{"formula": "AsTeY", "sg": "Pnma, no. 62", "xc": "r2SCAN+rVV10", "constant-volume heat capacity at 50 K [J/(mol K)]": 27.0, "constant-volume heat capacity at 100 K [J/(mol K)]": 54.6, "constant-volume heat capacity at 200 K [J/(mol K)]": 68.7, "constant-volume heat capacity at 298 K [J/(mol K)]": 72.0, "constant-volume heat capacity at 600 K [J/(mol K)]": 74.1, "constant-volume heat capacity at 1000 K [J/(mol K)]": 74.7}
{"formula": "Ge3HfO8", "sg": "C2/m, no. 12", "xc": "DFT-r2SCAN", "lowest ω_opt(Γ) (< 0 if imaginary) [cm-1]": 83.45, "αV/3 (300 K) [ppm/K]": 3.955, "mode-averaged Grüneisen parameter at T = 300 K": 0.985, "heat capacity at 300 K under constant pressure [J/(mol K)]": 212.8, "third-law entropy at 298.15 K [J/(mol K)]": 184.8}